[DFT-LDA] CaAuCu (Imm2): unit cell volume = 228.3 Å³, number of atoms in the cell = 12
[r2SCAN+D3(BJ)] Ni2CuTeS5 (Cm): volume of the unit cell = 298.3 Å³, number of formula units Z = 2
[DFT (r2SCAN)] La3Mn2O7 (I4/mmm): unit cell volume = 317.3 Å³, number of atoms in the cell = 24
[DFT (r2SCAN)] CePd2Al2 (P4/nmm): conventional cell volume (10 atoms) = 192.7 Å³